crystal  space group  case  theory  result  measured
Rb2CrBr4Cl2  Cmme, orthorhombic  -  r2SCAN+U+rVV10 shifted to the HSE06 gap  a-axis refractive index at 589 nm 1.63; refractive index n along [010] at λ = 589 nm 1.94; n_c(589 nm) 1.71  -
cubic LaAlO3(110) with a cubic SiGe(110) overlayer  -  -  r2SCAN+rVV10  work of separation W_sep 1.94 J m-2; d_min (film–substrate) 1.75 angstrom; interfacial dipole 2.50 eV  -
CuAgGa2Br8  C2, monoclinic  at 6 GPa  r²SCAN  lowest optical phonon frequency at Γ (imaginary shown as negative) 30.50 cm^-1; direction-averaged optical dielectric constant 4.266; directionally averaged long-wavelength refractive index 2.065  -
La2YScO6  P21/c, monoclinic  electrons  r2SCAN + spin-orbit coupling  S (300 K, doping 1e+18 cm⁻³) -578 uV/K; S (300 K, doping 1e+19 cm⁻³) -380 uV/K; S (300 K, doping 1e+20 cm⁻³) -194 uV/K; S (300 K, doping 1e+21 cm⁻³) -66 uV/K  -
Cr3Si-type triniobium aluminide  -  -  optB88-vdW  a 5.189 angstrom  a = 5.184 Å (Cr3Si type)
NbPt8Al2  C2/m  -  r²SCAN  Fermi-level density of states 0.60 per eV per atom  -
Mn3Pd4Ag  Pmmm  -  r²SCAN  elastic constant C44 67.1 GPa; elastic constant C55 94.2 GPa; elastic constant C66 95.2 GPa  -
UPo3  P21/m, monoclinic  -  r2SCAN+rVV10  first-neighbor distance r(Po–Po) 2.94 angstrom; shortest U–Po bond length 3.21 angstrom  -